{"compound": "In2SSeTe", "space_group": "P21/m", "method": "rVV10", "min. optical phonon freq. at Γ (imag. as negative) [cm-1]": -39.23}
{"compound": "Ir3Mg2Zn3", "space_group": "Amm2", "method": "r2SCAN", "L* (CIELAB colour)": 77, "a*": 1, "CIE b*": 4, "CIELAB chroma": 4}
{"compound": "HfRhCu4", "space_group": "F-43m", "method": "r2SCAN", "electric field gradient Vzz at Hf [×10²¹ V/m²]": 0.00, "electric field gradient Vzz at Rh [×10²¹ V/m²]": 0.00, "electric field gradient Vzz at Cu [×10²¹ V/m²]": -0.69, "(Vxx − Vyy)/Vzz at the Cu site": 0.00, "magnitude of e²qQ/h at the Cu site [MHz]": 3.66, "highest Cu NQR frequency [MHz]": 1.83}
{"compound": "YMg2In", "space_group": "F-43m", "method": "r2SCAN", "reflectance (λ = 450 nm) [%]": 64, "reflectance (λ = 550 nm) [%]": 61, "reflectance (λ = 633 nm) [%]": 57, "reflectance (λ = 650 nm) [%]": 56}